Computed values

Compound  Symmetry  Theory  Bulk modulus calculated with the HSE06 hybrid functional [GPa]  Elastic shear modulus μ at the HSE06 level [GPa]  Elastic modulus E at the HSE06 level [GPa]
cubic Zn4SeS3  P-43m  DFT-HSE06  71  33  86
monoclinic KMn4Fe2O11(OH)  C2/m  DFT-HSE06  116  63  161
monoclinic Ba3B16O8  C2  DFT-HSE06  149  114  273